{"formula": "Ni3Cu", "sg": "I4/mmm, #139", "xc": "r2SCAN", "unit cell volume [Å³]": 85.52, "number of formula units Z": 2}
{"formula": "NiAgCu2", "sg": "P2/m, #10", "xc": "EAM (force field)", "unit cell volume (Z = 1) [Å³]": 53.36, "volume per atom [Å³]": 13.34}
{"formula": "cubic CaTiO3", "xc": "PBE+U", "unit cell volume [Å³]": 58.70, "number of atoms in the cell": 5, "volume per atom [Å³]": 11.74}
{"formula": "BiInF6", "sg": "R-3, #148", "xc": "GAM", "remark": "doubtful: it relaxed to a cell whose proportions differ from the given one's by over 8%", "unit cell volume (hexagonal axes, Z = 3) [Å³]": 453.8}
{"formula": "Co9Cl", "sg": "P4/nmm, #129", "xc": "PBE", "unit cell volume (20 atoms) [Å³]": 261.6}
{"formula": "TiNb3C4", "sg": "Pm-3m, #221", "xc": "rSCAN", "unit cell volume [Å³]": 88.77, "number of atoms in the cell": 8}
{"formula": "AlGa4NP4", "sg": "P1, #1", "xc": "GFN1-xTB (tight binding)", "unit cell volume (Z = 1) [Å³]": 201.1}
{"formula": "corundum-type V2O3", "sg": "R-3c, #167", "xc": "r2SCAN", "unit cell volume (hexagonal axes, 30 atoms) [Å³]": 301.7}